crystal	symmetry	functional	largest atomic moment [μB]	magnetisation [T]	lead of parallel spins over the best other order [meV per magnetic atom]
Mn2FeO6	P-31m	r2SCAN+U+rVV10	2.68	1.00	1
CaRuO3(O2)	C2/m	DFT-r2SCAN	1.43	0.00	-154